Computed values

Formula  Space group  Functional  Result
Ca3N  P63/mcm  r²SCAN+rVV10  3d-projected local density of states at the Fermi level per eV per calcium atom 0.35; 2p-projected local density of states at the Fermi level per eV per nitrogen atom 0.093
LaScCu₂  P4/mmm  r2SCAN meta-GGA  5d-projected local density of states at the Fermi level per eV per lanthanum atom 1.16; 4f-projected local density of states at the Fermi level per eV per lanthanum atom 0.14; 3d-projected local density of states at the Fermi level per eV per scandium atom 0.77; 3d-projected local density of states at the Fermi level per eV per copper atom 0.092
Rb₄MnS₄  P4₂/nmc  r²SCAN+rVV10  3d-projected local density of states at the Fermi level per eV per manganese atom 0.37; 3p-projected local density of states at the Fermi level per eV per sulfur atom 0.16
Nb3Mn2Al3  Immm  r2SCAN meta-GGA  4d-projected local density of states at the Fermi level per eV per niobium atom 0.70; 3d-projected local density of states at the Fermi level per eV per manganese atom 0.55; 3p-projected local density of states at the Fermi level per eV per aluminum atom 0.18
La₃Ir₂Pd₂Si₄  Immm  r2SCAN meta-GGA  5d-projected local density of states at the Fermi level per eV per lanthanum atom 0.94; 4f-projected local density of states at the Fermi level per eV per lanthanum atom 0.099; 5d-projected local density of states at the Fermi level per eV per iridium atom 0.27; 4d-projected local density of states at the Fermi level per eV per palladium atom 0.21; 3p-projected local density of states at the Fermi level per eV per silicon atom 0.47
La2Rh5Cu5  Pmmm  r2SCAN meta-GGA  5d-projected local density of states at the Fermi level per eV per lanthanum atom 0.17; 4f-projected local density of states at the Fermi level per eV per lanthanum atom 0.043; 4d-projected local density of states at the Fermi level per eV per rhodium atom 1.00; 3d-projected local density of states at the Fermi level per eV per copper atom 0.22
Sr4ZnTi3O12  Im-3m  r2SCAN meta-GGA  4d-projected local density of states at the Fermi level per eV per strontium atom 0.021; 3d-projected local density of states at the Fermi level per eV per zinc atom 0.26; 3d-projected local density of states at the Fermi level per eV per titanium atom 0.023; 2p-projected local density of states at the Fermi level per eV per oxygen atom 0.51
BaAu4Bi2  I4/mmm  r²SCAN+rVV10  5d-projected local density of states at the Fermi level per eV per barium atom 0.43; 5d-projected local density of states at the Fermi level per eV per gold atom 0.077; 6s-projected local density of states at the Fermi level per eV per bismuth atom 0.040; 6p-projected local density of states at the Fermi level per eV per bismuth atom 0.46
CuPtAsS₂  Cmc2₁  r2SCAN meta-GGA  3d-projected local density of states at the Fermi level per eV per copper atom 0.024; 5d-projected local density of states at the Fermi level per eV per platinum atom 0.046; 4s-projected local density of states at the Fermi level per eV per arsenic atom 0.014; 4p-projected local density of states at the Fermi level per eV per arsenic atom 0.016; 3p-projected local density of states at the Fermi level per eV per sulfur atom 0.032
Am₄Se₇S  P1  r2SCAN meta-GGA  6d-projected local density of states at the Fermi level per eV per americium atom 0.13; 5f-projected local density of states at the Fermi level per eV per americium atom 1.96; 4p-projected local density of states at the Fermi level per eV per selenium atom 0.38; 3p-projected local density of states at the Fermi level per eV per sulfur atom 0.36
Ag₂Zn₅Ga₄  C2/m  r2SCAN meta-GGA  4d-projected local density of states at the Fermi level per eV per silver atom 0.053; 3d-projected local density of states at the Fermi level per eV per zinc atom 0.008; 4s-projected local density of states at the Fermi level per eV per gallium atom 0.11; 4p-projected local density of states at the Fermi level per eV per gallium atom 0.36
Sc₆Ag₅In  Cmmm  r2SCAN meta-GGA  3d-projected local density of states at the Fermi level per eV per scandium atom 0.91; 4d-projected local density of states at the Fermi level per eV per silver atom 0.065; 5s-projected local density of states at the Fermi level per eV per indium atom 0.021; 5p-projected local density of states at the Fermi level per eV per indium atom 0.38
Ni₂PtGe₄  R3̄m  r2SCAN meta-GGA  3d-projected local density of states at the Fermi level per eV per nickel atom 0.31; 5d-projected local density of states at the Fermi level per eV per platinum atom 0.21; 4s-projected local density of states at the Fermi level per eV per germanium atom 0.062; 4p-projected local density of states at the Fermi level per eV per germanium atom 0.24
Mg3Pt4In4  Immm  r2SCAN meta-GGA  5d-projected local density of states at the Fermi level per eV per platinum atom 0.27; 5s-projected local density of states at the Fermi level per eV per indium atom 0.10; 5p-projected local density of states at the Fermi level per eV per indium atom 0.39
Y₂Ir₄AlSi₃  P4̄m2  r2SCAN meta-GGA  4d-projected local density of states at the Fermi level per eV per yttrium atom 0.81; 5d-projected local density of states at the Fermi level per eV per iridium atom 0.45; 3p-projected local density of states at the Fermi level per eV per aluminum atom 0.51; 3p-projected local density of states at the Fermi level per eV per silicon atom 0.42
Ti₅Rh₄Pt  P4/mmm  r2SCAN meta-GGA  3d-projected local density of states at the Fermi level per eV per titanium atom 1.05; 4d-projected local density of states at the Fermi level per eV per rhodium atom 0.36; 5d-projected local density of states at the Fermi level per eV per platinum atom 0.33
LiLa₂Pt₄Ge₃  P4̄m2  r2SCAN meta-GGA  5d-projected local density of states at the Fermi level per eV per lanthanum atom 0.65; 4f-projected local density of states at the Fermi level per eV per lanthanum atom 0.079; 5d-projected local density of states at the Fermi level per eV per platinum atom 0.33; 4s-projected local density of states at the Fermi level per eV per germanium atom 0.035; 4p-projected local density of states at the Fermi level per eV per germanium atom 0.40
Ti₂CN  R3̄m  r2SCAN meta-GGA  3d-projected local density of states at the Fermi level per eV per titanium atom 0.54; 2p-projected local density of states at the Fermi level per eV per carbon atom 0.099; 2p-projected local density of states at the Fermi level per eV per nitrogen atom 0.12
Sc4HfP5  Immm  r2SCAN meta-GGA  3d-projected local density of states at the Fermi level per eV per scandium atom 0.22; 5d-projected local density of states at the Fermi level per eV per hafnium atom 0.43; 3p-projected local density of states at the Fermi level per eV per phosphorus atom 0.076
Y₃Sc₂Mg₃  Immm  r2SCAN meta-GGA  4d-projected local density of states at the Fermi level per eV per yttrium atom 1.48; 3d-projected local density of states at the Fermi level per eV per scandium atom 1.26
La4PtGa  P21/m  r2SCAN meta-GGA  5d-projected local density of states at the Fermi level per eV per lanthanum atom 0.95; 4f-projected local density of states at the Fermi level per eV per lanthanum atom 0.10; 5d-projected local density of states at the Fermi level per eV per platinum atom 0.17; 4s-projected local density of states at the Fermi level per eV per gallium atom 0.035; 4p-projected local density of states at the Fermi level per eV per gallium atom 0.65
CoPd₁₂Pt₃  P4/mmm  r2SCAN meta-GGA  3d-projected local density of states at the Fermi level per eV per cobalt atom 0.68; 4d-projected local density of states at the Fermi level per eV per palladium atom 1.10; 5d-projected local density of states at the Fermi level per eV per platinum atom 1.39
Ca2YS3  Immm  r2SCAN meta-GGA  3d-projected local density of states at the Fermi level per eV per calcium atom 0.28; 4d-projected local density of states at the Fermi level per eV per yttrium atom 0.88; 3p-projected local density of states at the Fermi level per eV per sulfur atom 0.043
Zr₆Ni₂N  C2/m  r2SCAN meta-GGA  4d-projected local density of states at the Fermi level per eV per zirconium atom 0.77; 3d-projected local density of states at the Fermi level per eV per nickel atom 0.36; 2p-projected local density of states at the Fermi level per eV per nitrogen atom 0.059
VCrRuSi  F4̄3m  r2SCAN meta-GGA  3d-projected local density of states at the Fermi level per eV per vanadium atom 0.30; 3d-projected local density of states at the Fermi level per eV per chromium atom 0.88; 4d-projected local density of states at the Fermi level per eV per ruthenium atom 0.38; 3p-projected local density of states at the Fermi level per eV per silicon atom 0.031
LaIrZn  Pnma  r2SCAN meta-GGA  5d-projected local density of states at the Fermi level per eV per lanthanum atom 0.62; 4f-projected local density of states at the Fermi level per eV per lanthanum atom 0.081; 5d-projected local density of states at the Fermi level per eV per iridium atom 0.30; 3d-projected local density of states at the Fermi level per eV per zinc atom 0.009
Ti₂FeIn  P4/mmm  r2SCAN meta-GGA  3d-projected local density of states at the Fermi level per eV per titanium atom 0.79; 3d-projected local density of states at the Fermi level per eV per iron atom 0.34; 5s-projected local density of states at the Fermi level per eV per indium atom 0.018; 5p-projected local density of states at the Fermi level per eV per indium atom 0.15
K₃CaCr₂Cl₉  P3̄m1  r²SCAN+U+rVV10  3d-projected local density of states at the Fermi level per eV per calcium atom 0.011; 3d-projected local density of states at the Fermi level per eV per chromium atom 0.30; 3p-projected local density of states at the Fermi level per eV per chlorine atom 0.017
Rh₄Zn₂GaSn  P4/mmm  r2SCAN meta-GGA  4d-projected local density of states at the Fermi level per eV per rhodium atom 0.21; 3d-projected local density of states at the Fermi level per eV per zinc atom 0.007; 4s-projected local density of states at the Fermi level per eV per gallium atom 0.018; 4p-projected local density of states at the Fermi level per eV per gallium atom 0.10; 5s-projected local density of states at the Fermi level per eV per tin atom 0.020; 5p-projected local density of states at the Fermi level per eV per tin atom 0.13
La₂Pd₃Zn₂  C2/m  r2SCAN meta-GGA  5d-projected local density of states at the Fermi level per eV per lanthanum atom 1.04; 4f-projected local density of states at the Fermi level per eV per lanthanum atom 0.097; 4d-projected local density of states at the Fermi level per eV per palladium atom 0.18; 3d-projected local density of states at the Fermi level per eV per zinc atom 0.010
Ca₄PdPt  C2/c  r2SCAN meta-GGA  3d-projected local density of states at the Fermi level per eV per calcium atom 0.33; 4d-projected local density of states at the Fermi level per eV per palladium atom 0.093; 5d-projected local density of states at the Fermi level per eV per platinum atom 0.079
CoRhAl₂  P4/mmm  r2SCAN meta-GGA  3d-projected local density of states at the Fermi level per eV per cobalt atom 0.33; 4d-projected local density of states at the Fermi level per eV per rhodium atom 0.26; 3p-projected local density of states at the Fermi level per eV per aluminum atom 0.10